First-principles data

MoSeTe (space group P3̄m1, #164) / PET-MAD-S 1.6+D3(BJ) (machine-learned potential) / cell volume V 138.3 Å³ / number of atoms in the cell 6
Hg₂OS (space group R3m, #160) / r2SCAN+rVV10 / cell volume V (hexagonal axes) 950.0 Å³ / number of atoms in the cell 36
AlO(OH) (space group Cm) / PBE0 / cell volume V (Z = 6) 173.8 Å³
Pd₂InSe₃ (space group P3̄m1, #164) / r²SCAN / cell volume V (12 atoms) 254.2 Å³ / volume per atom 21.18 Å³
Rb₂KNaCu₂Sb₂ (space group Pm, #6) / HSE / cell volume V 265.8 Å³ / number of formula units Z 1
Tl₂CoF₄ (space group I4/mmm, #139) / r²SCAN / cell volume V 234.8 Å³ / number of formula units Z 2
CuZn₂GaPoTe₃ (space group Pmn2₁, #31) / r²SCAN / cell volume V 459.2 Å³ / number of atoms in the cell 16
Al₄As₃P (space group P4̄3m, #215) / PET-OMAD-S+D3(BJ) (machine-learned potential) / cell volume V (8 atoms) 173.1 Å³
Pd5AuSb (space group P4/mmm) / SCAN / cell volume V 117.7 Å³ / number of atoms in the cell 7
CeLu₃Ru₃ (space group R3m, #160) / r²SCAN / cell volume V (hexagonal axes, 21 atoms) 434.5 Å³
Ti₄AgSiN₂ (space group P6̄m2, #187) / GGA-PBEsol / cell volume V (Z = 1) 100.9 Å³
HfZrTiMoSi₈ (space group P2, #3) / GGA-PBE / cell volume V 181.0 Å³ / number of atoms in the cell 12
BaMg₃GeN₄ (space group P1̄, #2) / r²SCAN / cell volume V (Z = 4) 489.6 Å³
alpha-strontium monoaluminate / r2SCAN+rVV10 / cell volume V 379.1 Å³ / number of atoms in the cell 28
Fe₄Al₃ (space group I4/mmm, #139) / r²SCAN / cell volume V (Z = 2) 178.1 Å³
MgZnBe₄N₄ (space group R3m, #160) / r²SCAN / cell volume V (hexagonal axes, 30 atoms) 237.0 Å³
CuCo4Se8 (space group F-43m) / r²SCAN / cell volume V (Z = 4) 964.1 Å³
LiNiO₂ (lithium nickel dioxide) (space group C2/m, #12) / r2SCAN+U / cell volume V 66.96 Å³ / number of atoms in the cell 8
ScGaGe (space group Cmcm) / GGA-PBEsol / cell volume V 212.1 Å³ / number of formula units Z 4
Nd2PdSb4 (space group P-4m2) / r2SCAN+rVV10 / cell volume V 190.1 Å³ / number of formula units Z 1
PbTiTa₂Se₈ (space group Cm, #8) / GGA-PBEsol / cell volume V (Z = 2) 636.6 Å³
half-Heusler lithium zinc arsenide / optB88-vdW / cell volume V 215.4 Å³ / number of atoms in the cell 12
BaMg2P2O8 (space group R-3) / GGA-PBEsol / cell volume V (hexagonal axes) 467.4 Å³ / number of formula units Z 3
Li₂In (space group Cmcm, #63) / PW91 / cell volume V (Z = 4) 227.1 Å³
Na2UO4 (space group I4/mmm) / LDA+U+SOC / cell volume V (14 atoms) 211.1 Å³
Dy₂AsO₂ (space group I4/mmm, #139) / SevenNet-l3i5 (machine-learned potential) / cell volume V 183.8 Å³ / number of atoms in the cell 10 / volume per atom 18.38 Å³
Sn₄S₅ (space group I4/m, #87) / r²SCAN / cell volume V (Z = 2) 441.0 Å³
Sn2Ta2O7 (space group C2/m) / r²SCAN / cell volume V 307.6 Å³ / number of atoms in the cell 22
Ca2ZrSnPN3 (space group Pm) / r²SCAN / cell volume V (Z = 1) 127.7 Å³
In₃NP₂ (space group P3m1, #156) / GGA-PBEsol / cell volume V (Z = 1) 131.4 Å³ / volume per atom 21.90 Å³
Ca₂IrZn₃ (space group P6₃/mmc, #194) / r²SCAN / cell volume V (12 atoms) 222.5 Å³ / volume per atom 18.54 Å³
Ni₄AgAl₅ (space group P4/mmm, #123) / HSE03 / cell volume V 126.9 Å³ / number of atoms in the cell 10 / volume per atom 12.69 Å³